MEAM (force field) run on FePd (R-3m) finished: cell volume (hexagonal axes) = 82.11 Å³, number of formula units Z = 3
r²SCAN+rVV10 run on CaTeI (P2_1/c) finished: cell volume = 393.1 Å³, number of formula units Z = 4, volume per atom = 32.76 Å³